formula  space group  functional  volume of the unit cell [Å³]  number of formula units Z
TaNb2W3  P4/mmm, tetragonal  PBEsol  98.86  1